DFT results

Q: What does r2SCAN meta-GGA give for Ir₃ZnGa₂ in P4/mmm?
A: The energy above hull is 6 meV/atom, the cohesive energy is 5.18 eV/atom, the states at Fermi level is 0.17 per eV per atom, the unenhanced Sommerfeld coefficient is 2.40 mJ/(mol K²), the density is 15.8 g/cm³ and the formation energy with spin-orbit coupling is -0.398 eV/atom.

Task: estimate the r2SCAN meta-GGA result for CuIn₃P₂Se₂ in P-4m2.
Answer: mean linear thermal expansion coefficient at 300 K 6.643 10⁻⁶/K, mean Grüneisen parameter at 300 K 0.860, heat capacity at constant pressure at 300 K 186.88 J/(mol K) and entropy at 298.15 K 285.36 J/(mol K)

Q: What does r2SCAN meta-GGA give for LaMgCu₄ in F-43m?
A: The energy above hull is 23 meV/atom, the cohesive energy is 3.69 eV/atom, the states at Fermi level is 0.49 per eV per atom, the unenhanced Sommerfeld coefficient is 6.96 mJ/(mol K²) and the density is 7.02 g/cm³.

Q: What does r2SCAN, quasi-harmonic to first order, at constant pressure, with the electrons' part, if any give for LaThCo4B4 in P4/mmm?
A: The heat capacity at constant pressure at 300 K by r2SCAN is 200 J/(mol K).

Q: What does r2SCAN meta-GGA give for Ca3Au4In2Ga2 in P-3m1?
A: The energy above hull is 35 meV/atom, the cohesive energy is 3.43 eV/atom, the states at Fermi level is 0.46 per eV per atom, the unenhanced Sommerfeld coefficient is 12.0 mJ/(mol K²), the density is 8.46 g/cm³ and the formation energy with spin-orbit coupling is -0.677 eV/atom.

Task: estimate the r2SCAN meta-GGA result for V₅CrAl₂ in I4/mmm.
Answer: energy above hull 99 meV/atom, cohesive energy 4.41 eV/atom, states at Fermi level 0.58 per eV per atom, unenhanced Sommerfeld coefficient 10.96 mJ/(mol K²) and density 5.50 g/cm³

Task: estimate the r2SCAN meta-GGA result for Sr2Ir4InGe3 in P-4m2.
Answer: energy above hull 52 meV/atom, cohesive energy 5.21 eV/atom, states at Fermi level 0.40 per eV per atom, unenhanced Sommerfeld coefficient 9.5 mJ/(mol K²), density 10.88 g/cm³ and formation energy with spin-orbit coupling -0.574 eV/atom

Task: estimate the r2SCAN, harmonic, at constant volume result for Zr₂Ge in I4/mcm.
Answer: harmonic heat capacity at 298 K by r2SCAN 70.5 J/(mol K)

Task: estimate the PBEsol+DMFT result for AlRh₂Ni in P4/mmm.
Answer: electronic heat capacity coefficient γ 12.496 mJ/(mol K²)

Q: What does PBEsol+DMFT give for VFe₃ in Pm-3m (-0.5% uniaxial deformation along [111])?
A: The electronic heat capacity coefficient γ is 51.72 mJ/(mol K²).

Q: What does r2SCAN meta-GGA give for La2Pd4AlSn3 in P-4m2?
A: The energy above hull is 35 meV/atom, the cohesive energy is 4.64 eV/atom, the states at Fermi level is 0.58 per eV per atom, the unenhanced Sommerfeld coefficient is 13.6 mJ/(mol K²), the density is 8.20 g/cm³ and the formation energy with spin-orbit coupling is -0.874 eV/atom.

Q: What does r2SCAN meta-GGA give for Mg₃IrPt₂In₃ in P-62m?
A: The energy above hull is 57 meV/atom, the cohesive energy is 3.97 eV/atom, the states at Fermi level is 0.34 per eV per atom, the unenhanced Sommerfeld coefficient is 7.20 mJ/(mol K²), the density is 9.99 g/cm³ and the formation energy with spin-orbit coupling is -0.521 eV/atom.

Task: estimate the r2SCAN meta-GGA result for MgGaRhO4 in Imma.
Answer: vibrational entropy (50 K) 3.5 J/(mol K), vibrational entropy (100 K) 18.2 J/(mol K), vibrational entropy (200 K) 62.3 J/(mol K), vibrational entropy (298 K) 105.7 J/(mol K), vibrational entropy (600 K) 207.9 J/(mol K) and vibrational entropy (1000 K) 291.9 J/(mol K)

Q: What does r2SCAN+rVV10 give for Y₆Te₃Se₂ in R-3m?
A: The energy above hull is 75 meV/atom, the cohesive energy is 5.11 eV/atom, the states at Fermi level is 0.42 per eV per atom, the unenhanced Sommerfeld coefficient is 10.9 mJ/(mol K²), the density is 5.82 g/cm³ and the formation energy with spin-orbit coupling is -1.557 eV/atom.

Q: What does r2SCAN meta-GGA give for CaYAu₂ in P4/mmm?
A: The energy above hull is 37 meV/atom, the cohesive energy is 4.13 eV/atom, the states at Fermi level is 0.63 per eV per atom, the unenhanced Sommerfeld coefficient is 5.92 mJ/(mol K²), the density is 9.42 g/cm³ and the formation energy with spin-orbit coupling is -0.889 eV/atom.

Task: estimate the r2SCAN meta-GGA result for usovite (Ba₂CaMgAl₂F₁₄).
Answer: isochoric heat capacity (50 K) 74 J/(mol K), isochoric heat capacity (100 K) 188 J/(mol K), isochoric heat capacity (200 K) 338 J/(mol K), isochoric heat capacity (298 K) 408 J/(mol K), isochoric heat capacity (600 K) 472 J/(mol K) and isochoric heat capacity (1000 K) 488 J/(mol K)